formula	space group	system	functional	remark	result
tantalum nickel boride (TaNi₂B₄)	Immm	-	PBEsol+DMFT	-	linear specific heat coefficient γ 6.853 mJ/(mol K²)
zirconium cobalt antimonide (ZrCo₂Sb₂)	I4/mmm	-	PBEsol+DMFT	-	linear specific heat coefficient γ 33.465 mJ/(mol K²)
hafnium iron cobalt nitride (Hf₆Fe₂CoN₆)	Fmmm	-	PBEsol+DMFT	-	linear specific heat coefficient γ 19.56 mJ/(mol K²)
Be5Ti	P6/mmm	-	PET-OMAD-S (machine-learned potential)	-	entropy S at T = 298.15 K 74.52 J/(mol K)
CaGe₂NiSi	I4mm	-	PBEsol+DMFT	-	linear specific heat coefficient γ 4.110 mJ/(mol K²)
Mo2RuAl4B2	Pmmn	-	a learned potential, harmonic, on a structure that the potential relaxed and DFT didn't	-	ω_upper/ω_lower of the lowest phonon gap (MLIP, 1 if none) 1; E_ZP (ML potential) 62.3 meV/atom; vibrational contribution to the entropy at T = 298 K (ML potential) 167.4 J/(mol K)
CoIrGe2	Pmc21	-	PBEsol+DMFT	-	linear specific heat coefficient γ 4.156 mJ/(mol K²)
B₃GeTa₄	P6₃/mmc	-	r2SCAN	-	E above hull 110 meV/atom; E_coh per atom 7.43 eV/atom; N(E_F) 0.31 per eV per atom; γ_bare 5.84 mJ/(mol K²); crystallographic density D_x 12.88 g/cm^3; formation energy E_f calculated with spin–orbit coupling (SOC) -0.646 eV/atom
O₆SnTeYb	P312	-	r2SCAN	-	E above hull 116 meV/atom; E_coh per atom 4.68 eV/atom; N(E_F) 0.45 per eV per atom; γ_bare 9.45 mJ/(mol K²); crystallographic density D_x 7.07 g/cm^3; formation energy E_f calculated with spin–orbit coupling (SOC) -1.942 eV/atom
Nb-Co-Ni compound Nb₂CoNi₃	P6₃/mmc	-	r2SCAN	-	E above hull 88 meV/atom; E_coh per atom 5.40 eV/atom; N(E_F) 1.29 per eV per atom; γ_bare 18.30 mJ/(mol K²); crystallographic density D_x 9.11 g/cm^3
Mn-Ir compound Mn₅Ir	C2/m	-	PBEsol+DMFT	not the ground state	linear specific heat coefficient γ 42.168 mJ/(mol K²)
lithium copper silicide (LiCu₂Si)	Fm3̄m	at 5 GPa	PET-OMAD-S (machine-learned potential)	-	min. optical phonon freq. at Γ (imag. as negative) 147.4 1/cm; mean linear expansion coefficient α at 300 K 16.33 ×10⁻⁶ K⁻¹; overall Grueneisen parameter (T = 300 K) 1.969; heat capacity C_p at 300 K 88.28 J/(mol K); entropy S at T = 298.15 K 103.80 J/(mol K)
AsB₃O₆	C2	-	PBEsol	-	min. optical phonon freq. at Γ (imag. as negative) 126.3 1/cm; relative permittivity ε_r (electronic contribution, averaged over directions) 3.224; mean linear expansion coefficient α at 300 K 7.423 ×10⁻⁶ K⁻¹; overall Grueneisen parameter (T = 300 K) 0.379; heat capacity C_p at 300 K 140.8 J/(mol K); entropy S at T = 298.15 K 135.9 J/(mol K)
titanium aluminum carbide (Ti₃AlC)	Pm3̄m	-	PBEsol+DMFT	-	linear specific heat coefficient γ 7.650 mJ/(mol K²)
As₄Ga₄SZn	R3m	-	r2SCAN	-	C_V at 50 K 66 J/(mol K); C_V at 100 K 143 J/(mol K); C_V at 200 K 211 J/(mol K); C_V at 298 K 231 J/(mol K); C_V at 600 K 245 J/(mol K); C_V at 1000 K 248 J/(mol K)
LaPd3Se4	Pm-3n	-	first-order quasi-harmonic phonons in HSE06 (with r²SCAN's k-mesh correction)	-	α_L (directional avg., 300 K, HSE06) 8.4 ×10⁻⁶ K⁻¹; HSE06 mean CLTE, 300 K to 1000 K 8.7 ×10⁻⁶ K⁻¹; thermodynamic Grüneisen parameter at 300 K calculated with the HSE06 hybrid functional 1.25; HSE06-calculated thermal pressure slope α_V·K_T at 300 K 2.27 MPa/K; Reuss bound on the bulk modulus at 300 K calculated with the HSE06 hybrid functional 88.5 GPa; HSE06 isobaric heat capacity at 300 K 194.4 J/(mol K)